PET-OMAD-S (machine-learned potential) predicts that ordered AlAs0.25Sb0.75 (space group P3m1, no. 156) has a standard entropy at 298.15 K of 64.90 J/(mol K). r²SCAN predicts that tetragonal tin monophosphide (SnP) has a standard entropy at 298.15 K of 68.40 J/(mol K). GGA-PBEsol gives CuPt-ordered GaAlAs2 (space group R3m) a standard entropy at 298.15 K of 124.00 J/(mol K). PET-OMAD-S (machine-learned potential) gives ordered Ba0.5Ca0.5Se (space group R-3m, no. 166) a standard entropy at 298.15 K of 81.76 J/(mol K). r²SCAN predicts that CaScSe2 (space group P4/mmm, no. 123) has a standard entropy at 298.15 K of 136.60 J/(mol K). PET-OMAD-S (machine-learned potential) predicts that Ba2SrS3 (space group P-3m1, no. 164) has a standard entropy at 298.15 K of 231.24 J/(mol K). GGA-PBEsol predicts that ScAgTe2 (space group P-3m1, no. 164) has a standard entropy at 298.15 K of 176.60 J/(mol K). GGA-PBEsol gives YScAs2 (space group R-3m, no. 166) a standard entropy at 298.15 K of 127.32 J/(mol K). PET-OMAD-S (machine-learned potential) predicts that KCuTe (space group P6_3/mmc, no. 194) has a standard entropy at 298.15 K of 131.01 J/(mol K). r²SCAN gives α-B (space group R-3m) (at 7.5 GPa) a standard entropy at 298.15 K of 4.880 J/(mol K). In experiments on B (phase not stated) at ambient pressure, the standard entropy is 1.4 cal/(mol K). PET-OMAD-S (machine-learned potential) gives BaAgP (space group P6_3/mmc, no. 194) a standard entropy at 298.15 K of 124.80 J/(mol K). r²SCAN gives RuRh (space group P-6m2, no. 187) a standard entropy at 298.15 K of 60.12 J/(mol K). LDA gives strontium oxide (SrO) (space group P6_3/mmc, no. 194) (initial structure: wurtzite) a standard entropy at 298.15 K of 52.32 J/(mol K). Measurements on SrO (Fm-3m) find a standard entropy of 54.5 J/(mol K) (298.15 K). PET-OMAD-S (machine-learned potential) gives GaAl2Sb3 (space group P3m1, no. 156) a standard entropy at 298.15 K of 211.02 J/(mol K). r²SCAN predicts that W2IrRh (space group P4/mmm, no. 123) has a standard entropy at 298.15 K of 138.96 J/(mol K). GGA-PBEsol gives rutile tin dioxide (SnO2) a standard entropy at 298.15 K of 56.10 J/(mol K). When SnO2 (P42/mnm) is measured, the standard entropy is 49 J/(mol K) (tetragonal, 298.15 K).